Simulation summary

KCu3Se2 in P-3m1 by r²SCAN → cell volume 152.3 Å³, number of formula units Z 1
ordered PtTe$_{0.375}$Se$_{0.625}$ in Cm by r2SCAN+D3(BJ) → unit cell volume (32 atoms) 664.4 Å³, volume per atom 20.76 Å³
BaTiRuO6 in P-31m by PBEsol → cell volume (Z = 2) 260.7 Å³
URh2Zn2 in I4/mmm by r²SCAN → unit cell volume (Z = 2) 159.1 Å³, volume per atom 15.91 Å³
V2CrFe3Si2 in Pn-3m by r²SCAN → unit cell volume (Z = 2) 179.0 Å³
Ta$_2$PdO$_7$ in P2$_1$/c by r2SCAN+rVV10 → unit cell volume (Z = 8) 907.2 Å³
RuCaSrH$_6$ in F$\bar{4}$3m by r²SCAN → volume of the unit cell 406.4 Å³, number of atoms in the cell 36
GaRuZn in Pmmm by SevenNet-l3i5 (machine-learned potential) → unit cell volume 52.94 Å³, number of formula units Z 1